With hybrid DFT (HSE06), we obtain for a Mg_Hf-Ga_Hf pair in HfZrO₄ [Pc] (alloy with ordered site occupancy) (remark: some electrons of Ga_Hf–Mg_Hf(-5) may be the host's own; Ga_Hf–Mg_Hf(-5) may not be converged; the host may rearrange around Ga_Hf–Mg_Hf(-5); some electrons of Ga_Hf(-3) may be the host's own; the host may rearrange around Ga_Hf(-3)) a binding energy (positive if they attract) (Ga_Hf(-3) + Mg_Hf(-2) → Ga_Hf–Mg_Hf(-5)) of -0.62 eV.

With DFT-PBEsol, we obtain for Fe₆CGe₂ [P6̄2m] an elastic constant C13 of 170.1 GPa, an elastic constant C33 of 282.4 GPa, an elastic constant C44 of 133.6 GPa, a largest spin moment on one atom of 2.192 μB, a Poisson's ratio (Hill average) of 0.338 and a longitudinal speed of sound in a polycrystal of 6.209 km/s.